{"compound": "Fe2Co3", "space_group": "I4/mmm, #139", "method": "PW91", "magnetic moment [μB/formula unit]": 10.69}
{"compound": "Mn6AlSi", "space_group": "Pm-3, #200", "method": "r2SCAN meta-GGA", "remark": "doubtful; another spin order may be lower", "magnetic moment [μB/formula unit]": 8.81}